Computed values

Crystal	Symmetry	Method	Formation enthalpy [eV/atom]	experimental value
rhombohedral Ta2Al4C5	R-3m	r²SCAN	-0.35	-
Ta2VO6	P42/mnm	r2SCAN+U	-3.03	-
monoclinic K2UBr4Cl2	C2/m	r2SCAN+U	-1.95	-
α-bismuth oxide	-	r2SCAN+D3	-1.32	formation enthalpy = -1.19 eV/atom (monoclinic, 298 K)
tetragonal Ti4TaFe5	P4/mmm	GGA-PBEsol	-0.41	-
monoclinic InPoI	P21/c	r2SCAN+rVV10	-0.45	-
Cu2InAlSe4	I-4	r²SCAN	-0.65	-
Au3In	I4/mmm	GGA-PBEsol	-0.13	-
CdMgSSe	P-4m2	AM05	-0.91	-
cubic Co2LiGe	Fm-3m	WC	-0.23	-
orthorhombic TiNb2MoN4	Pmm2	PET-OMAD-S (machine-learned potential)	-1.27	-
rhombohedral vanadium(III) chloride	R-3	rVV10	-1.46	formation enthalpy = -580.7 kJ/mol (298 K)
monoclinic In6Ga5Sn	C2/m	r²SCAN	0.08	-
tetragonal Cs3Hg2Cl2F5	I4/mmm	r2SCAN+rVV10	-2.18	-
hexagonal vanadium disulfide	P63mc	r2SCAN+rVV10	-1.03	-
HfZrTaNbSn2	Aem2	r2SCAN+SOC	-0.38	-